First-principles data

## BiAuPdCa in F-43m, #216
DFT (r2SCAN) results
states at Fermi level with spin-orbit coupling: 0.25 per eV per atom

## NiPt2Ge in P4/mmm, #123
DFT (r2SCAN) results
states at Fermi level with spin-orbit coupling: 0.25 per eV per atom

## Ir6CoCr5 in Immm, #71
DFT (r2SCAN) results
states at Fermi level with spin-orbit coupling: 0.79 per eV per atom
cohesive energy with spin-orbit coupling: 5.25 eV/atom

## Ag2SbTe5 in P-1, #2
r2SCAN+rVV10 results
states at Fermi level with spin-orbit coupling: 0.32 per eV per atom